Calculated properties

formula & space group & case & functional & remark & result & observed \\
\hline
MgH$_2$F$_{10}$B$_2$ & P2$_1$/c & orbitals: B F H Mg & r²SCAN+rVV10 & - & E$_{exf}$ per unit area 9.5 meV/Å^2; proportion of boron s states at the top of the valence band of a free-standing single layer 0.0 %; B p-orbital character of the VBM in the freestanding monolayer 0.0 %; proportion of fluorine s states at the top of the valence band of a free-standing single layer 0.0 %; F p-orbital character of the VBM in the freestanding monolayer 100 %; proportion of hydrogen s states at the top of the valence band of a free-standing single layer 0.0 % & - \\
ThAsBr & Pnma & - & r²SCAN & - & formation enthalpy -1.60 eV per atom & - \\
IrRu & P$\bar{3}$m1 & - & LDA (VWN) & - & mean density of states in a window of roughly ±0.2 eV centred on E$_F$ 0.847 states/eV per atom; average band velocity magnitude at E$_F$ 5.415 10⁵ m/s & - \\
GaYSe$_3$ & P3m1 & 2D sheet, 1L nanosheet & CHGNet 0.3.0+D3(BJ) (machine-learned potential) & - & cleavage energy E$_{cl}$ 0.31 J/m2 & - \\
Cs6PtS2 & P-3m1 & - & r²SCAN+rVV10 & - & crystal density 4.49 g/cm3; decomposition energy ΔE$_d$ (compound minus competing phases) 21 meV atom⁻¹; cohesive energy per atom 2.75 eV per atom & - \\
barium monogermanide (BaGe) & Cmcm & - & GGA-PBE & - & formation enthalpy -0.62 eV per atom & - \\
CaB3C4N & Pmm2 & - & DD-r²SCANH & - & DD-r2SCANH minimum direct gap minus fundamental gap 0.00 eV & - \\
Lu$_2$SbO$_3$Br$_3$ & C2/m & - & HSE & - & computed direct gap E$_g$^dir 3.43 eV & - \\
SnCuLa & P6$_3$/mmc & - & r²SCAN & - & resistivity ρ at 300 K 33.5 μΩ·cm & - \\
Pd$_2$SrH$_3$ & I4/mmm & element: H & PBEsol, harmonic & - & PBEsol frequency of the lowest zone-center optical mode (imaginary given as negative) 109 cm^-1; PBEsol wavenumber of the highest mode at q = 0 with no LO-TO correction 1056 cm^-1; lowest phonon frequency at cell-doubling q-points (PBEsol, negative if imaginary) -46 cm^-1; upper edge of the PBEsol phonon spectrum 1096 cm^-1 & - \\
B$_2$PSb & P$\bar{4}$m2 & at p = 8 GPa & PET-OMat-S (machine-learned potential) & - & mean atomic volume 14.0 A^3/atom & - \\
Mn$_7$V$_4$O$_{19}$H$_3$ & P6$_3$mc & - & r²SCAN+U+rVV10 & - & crystal density 3.86 g/cm3; decomposition energy ΔE$_d$ (compound minus competing phases) 9 meV atom⁻¹; D(E$_F$) 0.17 per eV per atom & - \\
antifluorite lithium telluride & - & - & GGA-PBEsol & - & unit-cell parameter a 6.448 Å; crystal density 3.506 g/cm3; mean NN distance 2.792 Å & a = 6.51 Å (cF12), density = 3.39 g/cm³ (fluorite, X-ray) \\
TiCoCu2 & P4mm & - & PET-OMat-S (machine-learned potential) & - & formation enthalpy -0.12 eV per atom & - \\
Ge$_2$AsS$_2$ & C2/m & - & an independent-particle absorption spectrum (r²SCAN+D4, shifted to HSE06's gap) & by direct transitions alone, 0.71 eV above the indirect gap & E(α = 1 μm⁻¹) 2.07 eV & - \\
MnFe2S4 & Pmn21 & - & r²SCAN & - & crystal density 3.29 g/cm3; decomposition energy ΔE$_d$ (compound minus competing phases) 46 meV atom⁻¹; cohesive energy per atom 4.15 eV per atom & - \\
CuAl$_2$ & P$\bar{3}$m1 & uniaxial strain ∥ [1$\bar{1}$00]: +0.5% & PET-MAD-S 1.6 (machine-learned potential) & - & strain energy 0.134 meV atom⁻¹; uniaxial normal stress (compression negative) 0.595 GPa & - \\
Au$_3$AsS$_3$ & R3c & - & HSE06@PBE & - & computed largest gap near E$_F$ 1.920 eV; computed energy separation between the highest filled and lowest empty states 1.920 eV & - \\
rubidium niobate (RbNbO$_3$) & I4/mmm & - & r²SCAN & - & computed direct gap E$_g$^dir 4.82 eV & - \\
CdHg$_2$Se & P4/mmm & - & r²SCAN+rVV10, from the optical spectrum & - & Drude plasma energy ħω_p 4.98 eV & - \\
CoFeZr$_2$ & Fm$\bar{3}$m & - & r²SCAN & - & largest atomic magnetic moment 1.50 Bohr magnetons; volume magnetization μ$_{0M}$ 0.23 T; magnitude of the spin polarization at the Fermi level 37 %; energy change from FM to the most stable non-FM ordering 49 meV per magnetic atom & - \\
LaNiPO & P4/nmm & - & r²SCAN & - & crystal density 6.13 g/cm3; decomposition energy ΔE$_d$ (compound minus competing phases) -41 meV atom⁻¹; cohesive energy per atom 5.83 eV per atom; D(E$_F$) 0.33 per eV per atom & - \\
thorium pyrophosphate (ThP$_2$O$_7$) & C2/c & - & r²SCAN+rVV10 & - & crystal density 3.82 g/cm3; decomposition energy ΔE$_d$ (compound minus competing phases) 40 meV atom⁻¹; cohesive energy per atom 6.31 eV per atom & ThP2O7 (α, cubic, Pa-3): density = 4.06 g/cm³ (powder) \\
RhCaSi$_2$ & Cmcm & - & GGA-PBEsol & - & net magnetization 0.00 μ_B/atom & - \\